DFT results

compound, symmetry, functional, result
CrFeKF6, No. 15, r2SCAN+U, valence-band separation Ev1 − Ev2 within the VBM spin channel 0.00 eV; energy separation between the spin-up and spin-down valence-band maxima 1.45 eV
Cu2NiSiO5, C2/m, r2SCAN+U, valence-band separation Ev1 − Ev2 within the VBM spin channel 0.00 eV
USc2K2Te6, No. 12, r2SCAN+rVV10, valence-band separation Ev1 − Ev2 within the VBM spin channel 0.21 eV
Sr2AgF8, Immm, r²SCAN, valence-band separation Ev1 − Ev2 within the VBM spin channel 0.02 eV
WScCa2O6, No. 12, r2SCAN+U, valence-band separation Ev1 − Ev2 within the VBM spin channel 2.30 eV
MnCdRb2F6, No. 225, r2SCAN+U, valence-band separation Ev1 − Ev2 within the VBM spin channel 0.29 eV
Pb3VBr8, R-3m, r2SCAN+U+rVV10, valence-band separation Ev1 − Ev2 within the VBM spin channel 0.04 eV
Mn2Ti3SnP6O24, No. 146, r2SCAN+U, valence-band separation Ev1 − Ev2 within the VBM spin channel 2.36 eV; energy separation between the spin-up and spin-down valence-band maxima 0.12 eV
MnLiP4O12, No. 1, r2SCAN+U, valence-band separation Ev1 − Ev2 within the VBM spin channel 0.65 eV
UBi2Rb3Te6, No. 12, r2SCAN+rVV10, valence-band separation Ev1 − Ev2 within the VBM spin channel 0.04 eV
Nb2Mn4O9, No. 9, r2SCAN+U, valence-band separation Ev1 − Ev2 within the VBM spin channel 0.03 eV
AmPa2O7, No. 166, r²SCAN, valence-band separation Ev1 − Ev2 within the VBM spin channel 0.18 eV